Simulation summary

formula & space group & method & remark & result \\
\hline
Al2AsBi & P-4m2 & MACE-MPA-0 (machine-learned potential) & - & volume of the unit cell 111.3 Å³; number of atoms in the cell 4 \\
PdTe$_2$ & Pa$\bar{3}$, no. 205 & optB88-vdW & - & unit cell volume 313.1 Å³; number of formula units Z 4 \\
diamond-cubic Ge & - & PBEsol+SOC & - & unit-cell volume (8 atoms) 185.4 Å³ \\
WGeSn & C2/m, no. 12 & GGA-PBEsol & - & volume of the unit cell (Z = 4) 205.0 Å³; volume per atom 17.08 Å³ \\
Cs$_2$LiMoBr$_6$ & Fm$\bar{3}$m, no. 225 & r²SCAN+U+rVV10 & - & unit cell volume (Z = 4) 1231 Å³ \\
Rb$_3$FeO$_3$ & P2$_1$/m, no. 11 & r²SCAN & - & conventional cell volume (14 atoms) 320.6 Å³ \\
K$_2$NaLiTe$_2$ & P$\bar{4}$m2, no. 115 & PET-OMat-S (machine-learned potential) & - & unit-cell volume (6 atoms) 200.1 Å³ \\
AgCuHg & Imma & MACE-MPA-0 (machine-learned potential) & - & cell volume (12 atoms) 215.8 Å³ \\
Ti$_2$MoPt & Fm$\bar{3}$m, no. 225 & rev-vdW-DF2 & - & cell volume V (16 atoms) 245.1 Å³; volume per atom 15.32 Å³ \\
gamma-InSe & R3m, no. 160 & PBE+D3(BJ) & - & volume of the conventional unit cell (hexagonal axes, 12 atoms) 351.0 Å³ \\
NaClF2 & C2/m & PET-MAD-S 1.6+D3(BJ) (machine-learned potential) & - & unit cell volume (Z = 2) 127.5 Å³ \\
InGaAs2 & P3m1 & DFT-LDA & - & volume of the unit cell 99.06 Å³; number of formula units Z 1; volume per atom 24.77 Å³ \\
Ti8C4O3 & C2/m & r²SCAN & - & unit-cell volume 315.9 Å³; number of formula units Z 2 \\
Li$_3$PTe$_4$ & P$\bar{4}$3m, no. 215 & HSE & - & unit-cell volume (Z = 1) 319.2 Å³ \\
HgIBr & P213 & r²SCAN+rVV10 & - & volume of the unit cell 456.0 Å³; number of formula units Z 4 \\
Sc5MgPd4 & P4/mmm & r²SCAN & - & unit cell volume 190.5 Å³; number of formula units Z 1 \\
bct Sn & I4/mmm, no. 139 & GFN1-xTB (tight binding) & doubtful: it relaxed to a cell whose proportions differ from the given one's by over 8% & volume of the conventional unit cell 40.29 Å³; number of atoms in the cell 2 \\
HfTiCr$_2$Ge$_2$ & P$\bar{6}$2m, no. 189 & r²SCAN & - & unit cell volume (18 atoms) 283.0 Å³; volume per atom 15.72 Å³ \\
TaAg & Pm$\bar{3}$m, no. 221 & EAM (force field) & - & cell volume V (2 atoms) 36.03 Å³ \\
Ga$_4$AsSb$_3$ & Pmm2, no. 25 & r²SCAN & - & conventional cell volume (8 atoms) 217.8 Å³; volume per atom 27.23 Å³ \\
PbSe & Cmcm, no. 63 & GFN1-xTB (tight binding) & doubtful: it relaxed to a cell whose proportions differ from the given one's by over 8% & unit cell volume 208.0 Å³; number of atoms in the cell 8; volume per atom 25.99 Å³ \\
WMoS$_4$ & P$\bar{6}$m2, no. 187 & PBE+D3(BJ) & - & unit cell volume 104.0 Å³; number of formula units Z 1; volume per atom 17.33 Å³ \\
MgSc$_2$B$_6$ & P6/mmm, no. 191 & HSE & - & conventional cell volume (Z = 1) 88.40 Å³ \\
CsMnFeSe$_3$ & C2/m, no. 12 & r²SCAN+rVV10 & - & cell volume (Z = 4) 681.1 Å³ \\